First-principles data

r2SCAN run on PtTaS2Se2 in P3m1, #156, Nb_{Ta}, 1 in every 4 substituted finished: density of states within about 0.4 eV of the Fermi level = 0.300 states/eV per atom
HSE06 run on Hf8C3N4 in C2/m, #12, Ge_{C} (site 1 of 2), 1 in every 6 substituted finished: density of states within about 0.4 eV of the Fermi level = 0.198 states/eV per atom
rev-vdW-DF2 run on NbTaY2Se8 in C2, #5 finished: density of states within about 0.4 eV of the Fermi level = 0.113 states/eV per atom
N12 run on Cu4RhTa in F-43m, #216, Cu_{Ta} (q = 0), 24 atoms per supercell finished: density of states within about 0.4 eV of the Fermi level = 0.499 states/eV per atom
HSE06 run on Pd7MgAs2Te2 in I4/mmm, #139, S_{Te}, 1 in every 4 substituted finished: density of states within about 0.4 eV of the Fermi level = 0.332 states/eV per atom